Computed values

Within r²SCAN + SOC, electrons in PbP7 (space group P21/c) (remark: The undoped crystal's own electrons and holes change the coefficient by 10 μV/K or more up to 10¹⁹ per cm³ at 900 K, and the second set's often at heavier doping and lower temperature too. Those values hang on the gap, and on giving electrons and holes the same relaxation time. r2SCAN usually makes a gap too narrow. HSE06 gives these bands a gap of 1.21 eV) is found to have a Seebeck coefficient at 600 K (doping 1e+18 per cm³) of -648 μV/K, a Seebeck coefficient at 600 K (doping 1e+19 per cm³) of -451 μV/K, a Seebeck coefficient at 600 K (doping 1e+20 per cm³) of -258 μV/K and a Seebeck coefficient at 600 K (doping 1e+21 per cm³) of -94 μV/K.

Within r²SCAN+rVV10, the barium zinc indium nitride Ba2ZnInN (space group P21/m, monoclinic) is found to have an elastic constant (C11) of 51.9 GPa, an elastic constant (C12) of 23.4 GPa, an elastic constant (C13) of 31.8 GPa, an elastic constant (C22) of 54.7 GPa, an elastic constant (C23) of 27.2 GPa and an elastic constant (C33) of 42.0 GPa.

Within r²SCAN+rVV10, the Ra(111) [Im-3m]/Cu2HgSiS4(010) [Pmn21] interface (remark: this method failed a lab check: work of separation) is found to have a work of separation of 2.02 J/m².

the titanium chromium platinum nitride Ti2CrPtN (space group P4/mmm, tetragonal) was studied in DFT-r2SCAN, where its formation energy equals -1.1 eV per atom.

GeHfO3 (space group R3m, rhombohedral) was studied in DFT-HSE06, where its lattice constant a equals 5.753 Å, its lattice constant c equals 7.287 Å, its density equals 7.136 g/cm³, its mean distance to the nearest neighbour equals 1.978 Å and its mean distance from Hf to its 6 nearest neighbours equals 2.095 Å.

the strontium nickel arsenide Sr2NiAs3 (space group Fmmm, orthorhombic) was studied in DFT-r2SCAN, where its permittivity at 633 nm (ε1) equals 8.0 and its permittivity at 633 nm (ε2) equals 12.

As-site Mo in keutschite (AgCu2AsS4) (in the growth that favours it most) was studied in r²SCAN with HSE06 band edges, where its formation energy with Fermi level at valence band top (charge +1) equals 0.33 eV, its formation energy with Fermi level at valence band top (charge 0) equals 1.05 eV and its formation energy with Fermi level at valence band top (charge -1) equals 2.16 eV.

Within r²SCAN+rVV10, the Ta2C(0001) [P-3m1]/Ru2Si(100) [Pnma] interface is found to have a work of separation of 5.94 J/m², a shortest distance across of 2.50 Å and a contact potential of 0.567 eV.

Within DFT-r2SCAN, glassy Ni80B18Si2 (remark: a learned potential made the glass) is found to have a harmonic heat capacity (100 K) of 0.231 J/(g K), a harmonic heat capacity (150 K) of 0.324 J/(g K), a harmonic heat capacity (200 K) of 0.379 J/(g K), a harmonic heat capacity (250 K) of 0.414 J/(g K), a harmonic heat capacity (300 K) of 0.437 J/(g K) and a harmonic heat capacity (400 K) of 0.463 J/(g K).

Pb9(ClO4)2F16 (space group R-3) was studied in r²SCAN+rVV10, where its mean Bader basin volume (Pb) equals 21.0 Å³, its mean Bader basin volume (Cl) equals 5.2 Å³, its mean Bader basin volume (O) equals 15.9 Å³ and its mean Bader basin volume (F) equals 13.6 Å³.

Within DFT-r2SCAN, the La-Y-Pt compound LaYPt2 (space group Amm2, orthorhombic) is found to have an electrons per atom (filled shells, La 5d) of 2.2, a band centre from the Fermi level (filled shells, La 5d) of -2.88 eV, an electrons per atom (filled shells, La 4f) of 0.2, a band centre from the Fermi level (filled shells, La 4f) of -2.50 eV, an electrons per atom (filled shells, Y 4d) of 1.9 and a band centre from the Fermi level (filled shells, Y 4d) of -2.63 eV.

B6O(01-12) [R-3m] covered by Ni2Si(001) [Pnma] was studied in r²SCAN+rVV10 with HSE06 band edges (remark: this method failed a lab check: a barrier's change between two metals on one substrate), where its electron barrier equals 1.18 eV and its hole barrier equals 1.62 eV.

the strontium beryllium manganese fluoride SrBe2MnF8 (space group C2/m, monoclinic) was studied in DFT-HSE06, where its calculated least direct gap equals 6.04 eV.

Within r²SCAN+rVV10, Ba3AuO (space group C2/m) is found to have a mean interband ε2 from 800 to 2500 nm of 18.

the Mg-Ru-Zn compound Mg4RuZn3 (space group P4/mmm, tetragonal) was studied in PET-OMat-S (machine-learned potential), where its formation energy equals -0.1 eV per atom.

A (001)-oriented surface of titanium vanadium oxide TiVO4 (space group C2/m, monoclinic) (top layer O, then VO, from the bulk band edges) was studied in DFT-HSE06, where its surface electron affinity equals 5.5 eV.

Within r²SCAN shifted to the HSE06 gap, the silver cadmium plutonium oxide Ag3Cd2PuO6 (space group C2/m, monoclinic) is found to have a refractive index at long wavelengths of 2.23, an electronic permittivity of 4.98, a refractive index at 589 nm of 2.36, a birefringence at long wavelengths of 0.014, a birefringence at 589 nm of 0.024 and an onset of direct absorption at 1 per μm of 2.69 eV.

Within r²SCAN+rVV10 shifted to the HSE06 gap, TlCaPO4 (space group P21/m, monoclinic) is found to have a refractive index at 589 nm (nearly perpendicular to the bc plane) of 1.82, a refractive index at 589 nm (along b) of 1.83 and a refractive index at 589 nm (at 5° from c) of 1.84.

Within MN15-L, the rubidium silver fluoride RbAgF6 (space group R-3, rhombohedral) is found to have a hole mass (harmonic mean over directions) of 4.838 m_e.

Be2PoTe (space group I-42d) was studied in DFT-HSE06, where its calculated least direct gap equals 2.37 eV.

Within r²SCAN shifted to the HSE06 gap, the lithium indium rhodium oxide Li3In3RhO8 (space group R-3m, rhombohedral) is found to have a refractive index at long wavelengths of 2.11, an electronic permittivity of 4.47, a refractive index at 589 nm of 2.19, a birefringence at long wavelengths of 0.153, a birefringence at 589 nm of 0.187 and an onset of direct absorption at 1 per μm of 1.73 eV.

Within DFT-r2SCAN, the Ti-Ni-Pd-Al compound Ti2Ni3PdAl2 (space group P-4m2, tetragonal) is found to have a formation energy of -0.6 eV per atom.

the cesium barium uranium chloride CsBaUCl6 (space group P-31c, trigonal) was studied in r²SCAN+U, where its band centre from the valence band top (filled shells, U 5f) equals -0.06 eV, its electrons per atom (filled shells, Cl 3p) equals 5.6 and its band centre from the valence band top (filled shells, Cl 3p) equals -4.00 eV.

Within DFT-r2SCAN, CdZn3S3Te (space group Cm) (-1.5% uniaxial strain along [100]) is found to have a lowest optical phonon at the zone centre (negative if imaginary) of 29.56 cm⁻¹.